Computed values

Q: What does DFT-r2SCAN give for La2Cu2Au (space group C2/m)?
A: The R(450 nm) is 42 %, the R(550 nm) is 55 %, the R(633 nm) is 65 % and the R(650 nm) is 66 %.

Task: estimate the r²SCAN+rVV10 result for hexagonal K2S2 (space group P6_3/mmc).
Answer: average net Bader charge per K atom 0.81 e and average net Bader charge per S atom -0.81 e

Q: What does DFT-PBEsol give for hexagonal ScZrSe2 (space group P-6m2)?
A: The average volume per atom is 19.6 Å³/atom.

Task: estimate the DFT-r2SCAN result for orthorhombic LaCe2Pd4Si4 (space group Immm).
Answer: electric field gradient (EFG) Vzz at lanthanum nuclei -3.19 ×10²¹ V/m², EFG asymmetry (La) 0.63, abs(CQ) for La 15.9 MHz and highest La NQR frequency 3.26 MHz

Q: What does r²SCAN+rVV10 give for Fm-3m Ir2P(100) on R-3m MgB9N(0001)?
A: The minimum distance across the interface d_min is 2.04 Å and the interface dipole potential step ΔV is 0.90 eV.

Q: What does DFT-r2SCAN give for rhombohedral CuNi3O6 (space group R3)?
A: The modulus of rigidity is 82 GPa and the E-modulus is 220 GPa.

Q: What does DFT-r2SCAN give for orthorhombic MgZrPt (space group Pnma)?
A: The average net Bader charge per Mg atom is 1.53 e, the average net Bader charge per Zr atom is 1.54 e and the average net Bader charge per Pt atom is -3.07 e.

Q: What does DFT-r2SCAN give for Sc12Pd6Bi (space group Im-3)?
A: The R(450 nm) is 44 %, the R(550 nm) is 54 %, the R(633 nm) is 52 % and the R(650 nm) is 52 %.

Q: What does r²SCAN+rVV10 give for monoclinic MnSb4Se7 (space group C2/m)?
A: The average volume per atom is 26.5 Å³/atom.

Task: estimate the DFT-r2SCAN result for a neutral cobalt vacancy in monoclinic FeCo4Ga (space group C2/m).
Answer: total magnetic moment difference (cell with one vacancy minus perfect cell) -1.78 μ_B

Q: What does DFT-r2SCAN give for the 193Ir Mössbauer parameters of cubic MgZrIr2 (space group Fm-3m)?
A: The Ir Mössbauer isomer shift with respect to iridium metal is 0.53 mm/s and the quadrupolar splitting for Ir is 0.00 mm/s.

Q: What does DFT-r2SCAN give for hexagonal CaNi3RhC (space group P6/mmm)?
A: The shortest Ni–C distance is 1.93 Å, the shortest Ni–Rh distance is 2.61 Å, the shortest Ca–Ni distance is 2.82 Å and the shortest Ca–Rh distance is 2.91 Å.

Task: estimate the DFT-r2SCAN result for Ru6Cu2IrCo6 (space group Cm) (+1.6% uniaxial strain along [001]) (remark: not the ground state).
Answer: distance from cobalt to the furthest atom in its first coordination sphere 2.658 Å and average transverse strain -0.342 %

Q: What does r²SCAN+U give for monoclinic Cd2Mn3O8 (space group C2/m)?
A: The elastic stiffness C11 is 235 GPa, the elastic stiffness C12 is 90.7 GPa, the elastic stiffness C13 is 124 GPa, the elastic stiffness C22 is 283 GPa, the elastic stiffness C23 is 110 GPa and the elastic stiffness C33 is 258 GPa.

Task: estimate the r²SCAN+rVV10 result for monoclinic Y6Sn2AsTe3 (space group C2/m).
Answer: plasma energy 2.92 eV, square root of the mean-square Fermi velocity 6.60 ×10⁵ m/s, ρλ 39.0 ×10⁻¹⁶ Ω m², lowest plasma frequency ωp 2.68 eV, highest plasma frequency ωp in any direction 3.09 eV and resistivity–mean free path product along the best axis 33.9 ×10⁻¹⁶ Ω m²

Task: estimate the DFT-r2SCAN result for tetragonal HfZrMoRh (space group P4mm).
Answer: bulk modulus B 174 GPa

Q: What does r²SCAN+rVV10 give for monoclinic K2CeBr2Cl4 (space group C2/m)?
A: The normalized first moment of the occupied Br 4p projected density of states about the VBM is -0.61 eV, the Cl 3p PDOS per atom integrated over occupied states is 5.5 and the normalized first moment of the occupied Cl 3p projected density of states about the VBM is -1.27 eV.

Q: What does r²SCAN with spin–orbit coupling give for triclinic Pd(AsF6)2 (space group P-1) (remark: The undoped crystal's own electrons and holes change the coefficient by 10 μV/K or more up to 10¹⁹ per cm³ at 600 K and up to 10²⁰ at 900 K, and the second set's often at heavier doping and lower temperature too. Those values, of which some even have their sign reversed, hang on the gap, and on giving electrons and holes the same relaxation time. r2SCAN usually makes a gap too narrow. HSE06 gives these bands a gap of 2.97 eV; The holes are so heavy that they may hop rather than move in bands, which the calculation assumes)?
A: The S (undoped, highest-σ direction, 600 K) is -796 μV K⁻¹, the S (undoped, highest-σ direction, 900 K) is -560 μV K⁻¹, the Seebeck coefficient α without doping (second most conductive axis, T = 600 K) is 429 μV K⁻¹, the Seebeck coefficient α without doping (second most conductive axis, T = 900 K) is 325 μV K⁻¹, the Seebeck coeff. (intrinsic, 3rd most conductive direction, 600 K) is -534 μV K⁻¹ and the Seebeck coeff. (intrinsic, 3rd most conductive direction, 900 K) is -344 μV K⁻¹.

Task: estimate the DFT-r2SCAN result for monoclinic CaAu2Ga5 (space group C2/m).
Answer: Au 5d PDOS per atom integrated over occupied states 9.5, EF-referenced center of mass of the occupied Au 5d partial DOS -5.60 eV, Ga 4s PDOS per atom integrated over occupied states 1.2, EF-referenced center of mass of the occupied Ga 4s partial DOS -6.39 eV, Ga 4p PDOS per atom integrated over occupied states 2.2 and EF-referenced center of mass of the occupied Ga 4p partial DOS -4.02 eV

Q: What does WC give for tetragonal CrFe5Al2 (space group I4/mmm)?
A: The average DOS within approximately ±0.2 eV of the Fermi level is 0.885 states/eV per atom, the spin polarisation of the electronic states near the Fermi level is 42.09 % and the maximum site-projected spin moment is 2.236 μ_B.

Q: What does r²SCAN+rVV10 give for rhombohedral COS (space group R3m)?
A: The electric field gradient (EFG) Vzz at carbon nuclei is -3.91 ×10²¹ V/m², the EFG asymmetry (C) is 0.00, the electric field gradient (EFG) Vzz at oxygen nuclei is 3.44 ×10²¹ V/m², the EFG asymmetry (O) is 0.00, the abs(CQ) for O is 2.13 MHz and the highest O NQR frequency is 0.639 MHz.

Q: What does r²SCAN with HSE06 band edges give for a tantalum-on-holmium antisite defect in M-HoTaO4 (remark: further charges may be stable)?
A: The ZPL energy for hole capture by the +1 charge state is 3.97 eV, the reorganization energy for hole capture by the q = +1 defect is 0.91 eV, the average phonon energy ⟨ħω⟩ for hole trapping at a defect of charge +1 is 73 meV, the lower-bound estimate of the Huang–Rhys parameter S for hole trapping in charge state +1 is 12.4, the classical barrier for nonradiative hole capture in charge state +1 is 2.56 eV and the Eem (radiative h⁺ capture, initial charge +1) is 3.06 eV.

Task: estimate the r²SCAN+rVV10 result for monoclinic Ba3Mg2Bi2Sb2 (space group C2/m).
Answer: perceptual lightness L* 69, a* value 0.00, b* coordinate in CIELAB colour space -4 and CIELAB chroma C* 4

Task: estimate the DFT-HSE06 result for gallium replacing hafnium complexed with gallium replacing hafnium in ordered Hf0.5Zr0.5O2 (space group Pc) (an ordered alloy).
Answer: metastable double acceptor level (2−/−) above Ev 1.30 eV, metastable double acceptor level (2−/−) below Ec 4.29 eV, metastable triple acceptor level (3−/2−) above Ev 5.50 eV and metastable triple acceptor level (3−/2−) below Ec 0.08 eV

Task: estimate the r²SCAN with HSE06 band edges result for chlorine replacing oxygen in hexagonal Ba4Nb2O9 (space group P6_3/m) (site 12i at 0.11 0.36 0.61).
Answer: ZPL energy for hole capture by the 0 charge state 3.72 eV, reorganization energy for hole capture by the q = 0 defect 1.02 eV, average phonon energy ⟨ħω⟩ for hole trapping at a defect of charge 0 65 meV, lower-bound estimate of the Huang–Rhys parameter S for hole trapping in charge state 0 15.6 and Eem (radiative h⁺ capture, initial charge 0) 2.70 eV

Task: estimate the DFT-r2SCAN result for rhombohedral In5Bi (space group R32).
Answer: Fermi-level DOS projected onto In 5s orbitals (per eV per In atom) 0.13, Fermi-level DOS projected onto In 5p orbitals (per eV per In atom) 0.31, Fermi-level DOS projected onto Bi 6s orbitals (per eV per Bi atom) 0.048 and Fermi-level DOS projected onto Bi 6p orbitals (per eV per Bi atom) 0.49

Q: What does Boltzmann equation in PET-MAD, on a structure that the potential relaxed and DFT didn't give for ZnIn2GeP4 (space group I-42m) (temperature: 300, grain: 20)?
A: The ratio of coherences' conductivity κC to total lattice thermal conductivity at 300 K (Boltzmann equation, machine-learned force field) is 0.26 %, the four-phonon scattering rate normalized to the total rate for heat-carrying phonons at 300 K (BTE with MLP force constants) is 14.2 %, the phonon mean free path at which the normalized cumulative κL reaches 0.5 (BTE with an MLFF, T = 300 K) is 312.8 nm, the κph(300 K) along a from Boltzmann transport with a machine-learned force field is 27.67 W/mK, the phononic thermal conductivity κph parallel to the crystallographic b axis at 300 K from the BTE with a machine learning potential (MLP) is 27.67 W/mK and the lattice thermal conductivity along the c axis at 300 K (BTE, MLIP) is 26.79 W/mK.

Q: What does DFT-r2SCAN give for triclinic Co2Ni13 (space group P-1)?
A: The bulk modulus B is 220 GPa.

Q: What does DFT-r2SCAN give for LiThPdGe2 (space group I-4m2)?
A: The worst-axis ρ0λ is 23.8 ×10⁻¹⁶ Ω m².

Task: estimate the r²SCAN+U result for trirutile-type NiSb2O6.
Answer: D_calc 6.58 g cm⁻³ and signed distance to the hull of all other phases (positive above) -163 meV atom⁻¹

Task: estimate the r²SCAN with HSE06 band edges result for N on Se's site in CdZn7Se8 (space group F-43m) (site 16e at 0.87 0.87 0.87, in the growth that favours it most).
Answer: formation energy E_f of the defect with charge 0 for a Fermi level at the top of the valence band 2.95 eV and formation energy E_f of the defect with charge -1 for a Fermi level at the top of the valence band 3.07 eV

Q: What does DFT-PBEsol give for Rh2O3(II)-type Ga2O3 (+2% uniaxial strain along [001])?
A: The lowest optical phonon frequency at Γ (imaginary shown as negative) is 130.5 cm-1.